Computed values

formula  space group  case  method  result
MgNi(110) slab  Pm-3m, cubic  -  r2SCAN  ΔE_H* (r2SCAN) -0.80 eV; ΔE_S* (r2SCAN) -2.454 eV; difference in adsorption energies (H minus S) at the r²SCAN level 1.65 eV
Mn(110) slab  I-43m, cubic  -  r2SCAN  ΔE_H* (r2SCAN) -0.79 eV; ΔE_S* (r2SCAN) -2.70 eV; difference in adsorption energies (H minus S) at the r²SCAN level 1.90 eV
Ga6Al10B(0001) slab  R3m, rhombohedral  slab: large  r2SCAN  ΔE_H* (r2SCAN) -0.37 eV; ΔE_N* (r2SCAN) -1.60 eV; difference in adsorption energies (H minus N) at the r²SCAN level 1.22 eV